DFT results

[DFT (PBEsol)] Ag4S3 [I41/amd, #141]: average volume per atom = 23.5 A^3/atom
[SG4] MgZn3SeTe3 [R3m, #160]: ΔH_f = -0.54 eV atom⁻¹
[HSE06 + spin-orbit coupling] GaGeAsSe [P3m1]: n_i(600 K) = 9.6e+14 cm⁻³, n_i(900 K) = 7e+16 cm⁻³
[r2SCAN meta-GGA] Li3CuS8 [C2/m, #12]: ΔH_f = -0.55 eV atom⁻¹
[PBEsol+DMFT] FePSe4 [C2/m, #12]: long-time d-shell moment in the paramagnet (maximum over sites) = 1.030 Bohr magnetons, maximum instantaneous local moment of a d shell = 1.802 Bohr magnetons, m*/m_band = 2.911
[r2SCAN meta-GGA] BaMgZnS3 [Cmcm]: Ba root mean square displacement (1D RMSD) at 298 K = 0.114 Å, Mg root mean square displacement (1D RMSD) at 298 K = 0.110 Å, Zn root mean square displacement (1D RMSD) at 298 K = 0.098 Å, S root mean square displacement (1D RMSD) at 298 K = 0.098 Å
[r2SCAN meta-GGA] zinc orthosilicate-II, temperature: 300: κ_L,c(300 K) from DFT (r2SCAN) + phonon BTE = 11.00 W/m·K, r2SCAN lattice thermal conductivity to linear CTE ratio κ_L/α at 300 K = 4.61 MW/m
[r2SCAN meta-GGA] ordered W0.75Mo0.25 [I4/mmm, #139]: plasma frequency along the a axis = 7.5 eV, ħω_p,c = 7.5 eV
[r2SCAN meta-GGA] Na2AcAlH8 [P2/m]: minimum aluminum–hydrogen bond distance d_min = 1.70 Å, minimum sodium–hydrogen bond distance d_min = 2.11 Å, minimum actinium–hydrogen bond distance d_min = 2.54 Å
[r2SCAN meta-GGA] Rb4MgCdPb2 [C2/m, #12]: average vibrational frequency of the rubidium atoms = 55 1/cm, average vibrational frequency of the magnesium atoms = 167 1/cm, average vibrational frequency of the cadmium atoms = 74 1/cm, average vibrational frequency of the lead atoms = 56 1/cm
[r2SCAN meta-GGA] Ag3ZnAl4 [Pmn21]: C11 = 121 GPa, C12 = 76.5 GPa, C13 = 75.5 GPa, C22 = 185 GPa, C23 = 79.5 GPa, C33 = 115 GPa
[HSE06 hybrid DFT] Ge2Y2S5 [P-3m1, #164]: calculated direct gap E_g,dir = 1.403 eV